1. CGe3 in P-4m2: PET-OMAD-S (machine-learned potential) conventional cell volume 67.20 Å³, number of atoms in the cell 4
2. EuRu2As2 in I4/mmm: r2SCAN unit cell volume (10 atoms) 188.0 Å³
3. Hg4SeTe3 in P-43m: PET-MAD-S 1.6+D3(BJ) (machine-learned potential) volume of the unit cell 267.6 Å³, number of formula units Z 1
4. Ag2AlPd2 in I4/mmm: PET-MAD-S 1.6 (machine-learned potential) cell volume 156.2 Å³, number of formula units Z 2
5. D03 Mg3Tb: r2SCAN volume of the unit cell (Z = 4) 389.6 Å³
6. MgPdZn2 in Fm-3m: r²SCAN+rVV10 unit cell volume (Z = 4) 235.4 Å³
7. C2Cr4GeLa2Si3 in I4mm: r2SCAN conventional cell volume 364.3 Å³, number of formula units Z 2, volume per atom 15.18 Å³
8. RuW in P42/mmc: r²SCAN+SOC cell volume V 120.5 Å³, number of formula units Z 4, volume per atom 15.06 Å³
9. Mn5O12Si in Cmmm: r²SCAN+U cell volume (36 atoms) 323.6 Å³, volume per atom 8.990 Å³
10. BiSSbSeTe in Pm: r²SCAN+D3(BJ) conventional cell volume 293.2 Å³, number of formula units Z 2, volume per atom 29.32 Å³
11. Ba2PuTaO6 in Fm-3m: r2SCAN cell volume 634.4 Å³, number of atoms in the cell 40
12. CrPt7 in Fm-3m: r2SCAN unit cell volume 485.0 Å³, number of atoms in the cell 32, volume per atom 15.16 Å³
13. Al2Ga4InP7 in R3m: GFN1-xTB (tight binding) unit cell volume (hexagonal axes) 946.4 Å³, number of formula units Z 3, volume per atom 22.53 Å³
14. Ni3W in C2/m: r2SCAN unit cell volume (Z = 16) 744.3 Å³
15. CdPb3SeTe3 in Amm2: PBEsol volume of the conventional unit cell (16 atoms) 503.7 Å³, volume per atom 31.48 Å³
16. Ir4SSb4Se3 in R3: SCAN+rVV10 unit cell volume (hexagonal axes, 36 atoms) 691.4 Å³
17. Hg3S5Se2Zn4 in R3m: r2SCAN unit-cell volume (hexagonal axes) 968.5 Å³, number of atoms in the cell 42
18. face-centered cubic Sb: r2SCAN unit-cell volume 108.6 Å³, number of atoms in the cell 4, volume per atom 27.14 Å³
19. Zn2Hg2S3Se in R3m: PBE unit cell volume (hexagonal axes) 581.7 Å³, number of atoms in the cell 24, volume per atom 24.24 Å³
20. NbO4Y in P2/c: PBE cell volume (12 atoms) 149.6 Å³
21. Ba2Cl2EuI4 in Cc: PBE conventional cell volume (36 atoms) 1681 Å³
22. O9Sb2Zn4 in P-3c1: r2SCAN unit cell volume (30 atoms) 328.5 Å³
23. MgO6Ta2 in P42/mnm: HSE06 unit cell volume 204.9 Å³, number of formula units Z 2, volume per atom 11.38 Å³
24. Ba2CuO3 in Immm: PBEsol unit cell volume 198.6 Å³, number of atoms in the cell 12, volume per atom 16.55 Å³